First-principles data

Crystal, Space group, Theory, Result
CsH2N, "P1, No. 1", PBEsol+SOC, volume of the conventional unit cell (4 atoms) 73.88 Å³
Ge7C, "P-43m, No. 215", GFN1-xTB (tight binding), unit cell volume 170.1 Å³; number of formula units Z 1
YFe4Ge2, Pnnm, DFT-r2SCAN, volume of the conventional unit cell 211.1 Å³; number of formula units Z 2
Nb3In, "Cmmm, No. 65", MS-B86bl, volume of the unit cell 149.8 Å³; number of atoms in the cell 8